Computed values

V2SiN2S2 in P-6m2 by MACE-MPA-0 (machine-learned potential) => cell volume 81.91 Å³, number of formula units Z 1
Sm₂Mn₁₅Ni₂ in No. 166 by DFT (PBE) => cell volume (hexagonal axes) 760.9 Å³, number of formula units Z 3
Ge₂C in No. 141 by DFT (PBEsol) => cell volume 181.7 Å³, number of formula units Z 4, volume per atom 15.14 Å³
Hf₃Co₆B₃Si₂Ge in No. 42 by r2SCAN meta-GGA => cell volume (60 atoms) 699.9 Å³